Calculated properties

Within r2SCAN+rVV10, Rb2VPoSe2 in C2/m is found to have a nearest-neighbour bond length d(V–Se) of 2.27 Å, a nearest-neighbour bond length d(V–Po) of 2.59 Å and a nearest-neighbour bond length d(Rb–Se) of 3.40 Å.

TlY(SeO4)2 in No. 12 was studied in r2SCAN meta-GGA, where its nearest-neighbour bond length d(Se–O) equals 1.61 Å, its nearest-neighbour bond length d(Y–O) equals 2.21 Å and its nearest-neighbour bond length d(Tl–O) equals 2.96 Å.

A P-for-N substitution in PtN2S2 in No. 12 (in equilibrium with the host's decomposition products) was studied in r2SCAN+rVV10 with HSE06 band edges, where its defect formation energy at the valence band maximum (q = 0) equals 3.15 eV.

Within r2SCAN+U, FeAlIrO6 in P-31c is found to have a ΔEf of -1.71 eV atom⁻¹.

Hf3CuC in Cmcm was studied in r2SCAN meta-GGA, where its 450 nm reflectance equals 36 %, its 550 nm reflectance equals 51 %, its 633 nm reflectance equals 57 % and its 650 nm reflectance equals 57 %.

Within DFT (PBEsol), PbHg2Sc3Hf3N5 in P3m1 is found to have a theoretical density of 11.01 g/cm3, a decomposition energy (negative if stable) of 61 meV atom⁻¹ and a density of states at the Fermi level of 0.49 per eV per atom.

Pt4AsS7 in No. 10 was studied in r2SCAN meta-GGA, where its modulus of elasticity in shear equals 32 GPa and its Young's modulus E equals 81 GPa.

Within r2SCAN+D3(BJ), C2H4N2S2 in No. 14 is found to have a theoretical density of 1.644 g/cm3, an average distance from each atom to its closest neighbor of 1.178 Å, a lattice angle β of the conventional cell of 106.1 degrees, a shortest N nearest-neighbour distance of 1.030 Å and a d_max from N to its first coordination shell of 1.030 Å.